Ca2PtInGaAs3 in P3m1, no. 156 was studied in r2SCAN+rVV10, where its unit cell volume (Z = 1) equals 189.1 Å³ and its volume per atom equals 23.64 Å³.